{"compound": "GeClI", "space_group": "Pnma", "method": "rev-vdW-DF2", "volume of the conventional unit cell [Å³]": 359.5, "number of formula units Z": 4}
{"compound": "CaBaSeTe", "space_group": "No. 160", "method": "r²SCAN", "unit cell volume (hexagonal axes) [Å³]": 414.4, "number of formula units Z": 3}
{"compound": "GdCrO3", "space_group": "Pnma", "method": "GGA-PBEsol", "remark": "not the ground state", "cell volume V [Å³]": 219.6, "number of atoms in the cell": 20}
{"compound": "Nb2TaSb3", "space_group": "No. 109", "method": "HSE", "cell volume V (Z = 4) [Å³]": 499.5}